r2SCAN with HSE06 band edges gives a vacant La site (Va_La) in La2OSeF2 (space group R-3m) (site 6c at 0 0 0.13) an emission linewidth at room temperature for electron capture by the +1 charge state of 0.61 eV.
r2SCAN with HSE06 band edges predicts that Tm vacancy in Tm6UO12 (space group R-3) has an emission linewidth at room temperature for electron capture by the -2 charge state of 0.60 eV.
r2SCAN with HSE06 band edges gives a vacant P site (Va_P) in FePS (space group P2_1/c) (remark: further charges may be stable) a luminescence band width at room temperature for capture of a hole by the defect with charge -1 of 0.21 eV.
HSE06 gives Ge replacing Zr (Ge_Zr) in ordered Hf0.5Zr0.5O2 (space group Cmmm) an emission linewidth at room temperature for electron capture by the +1 charge state of 0.75 eV.
r2SCAN+rVV10 with HSE06 band edges predicts that Co replacing Cu (Co_Cu) in AgCuAl2Te4 (space group I-42m) (remark: further charges may be stable) has an emission linewidth at room temperature for electron capture by the +1 charge state of 0.32 eV.
DD-RSH-CAM gives an interstitial Cu atom (Cu_i) in bixbyite In2O3 (space group Ia-3) a luminescence band width at room temperature for capture of a hole by the defect with charge +1 of 0.70 eV.
r2SCAN+rVV10 with HSE06 band edges predicts that C on As's site in orthorhombic SiAs2 (space group Pbam) (site 4h at 0.05 0.89 0.5) has an emission linewidth at room temperature for electron capture by the 0 charge state of 0.27 eV.
r2SCAN with HSE06 band edges gives a native Lu interstitial (Lu_i) in Lu4Zr3O12 (space group P1) (remark: further charges may be stable) a luminescence band width at room temperature for capture of a hole by the defect with charge +2 of 0.62 eV.
r2SCAN with HSE06 band edges gives Na on Er's site in NaErS2 (space group R-3m) an emission linewidth at room temperature for electron capture by the -1 charge state of 0.39 eV.
HSE06 gives Cl replacing O (Cl_O) in tetragonal perovskite BaTiO3 (site 1b at 0.5 0.5 0.04) (remark: further charges may be stable; By its imaginary polar vibration the perfect crystal would distort at 0 K, and these numbers are for the undistorted form) a luminescence band width at room temperature for capture of a hole by the defect with charge 0 of 0.59 eV.
r2SCAN+rVV10 with HSE06 band edges predicts that Br replacing Se (Br_Se) in γ-GaSe (site 3a at 0 0 0.29) has a luminescence band width at room temperature for capture of a hole by the defect with charge 0 of 0.46 eV.
r2SCAN with HSE06 band edges gives a native Ti interstitial (Ti_i) in Ca2Ti3O8 (space group C2/m) (remark: further charges may be stable) a luminescence band width at room temperature for capture of a hole by the defect with charge +3 of 0.66 eV.
r2SCAN with HSE06 band edges gives interstitial O in Ge2ON2 (space group Cmc21) (remark: further charges may be stable) a luminescence band width at room temperature for capture of a hole by the defect with charge -2 of 0.54 eV.
r2SCAN with HSE06 band edges predicts that Si replacing N (Si_N) in Sr2CrN3 (space group P-1) (site 2i at 0.31 0.92 0.49) has a luminescence band width at room temperature for capture of a hole by the defect with charge -1 of 0.37 eV.
HSE06 gives Nb on Ti's site in BaTi4O9 (space group Pmmn) (site 4e at 0.25 0.54 0.69) a luminescence band width at room temperature for capture of a hole by the defect with charge 0 of 0.69 eV.
r2SCAN with HSE06 band edges gives Sm on K's site in K3(SeO4)F (space group I4/mcm) (site 8h at 0.19 0.69 0) (remark: further charges may be stable) a luminescence band width at room temperature for capture of a hole by the defect with charge 0 of 0.73 eV.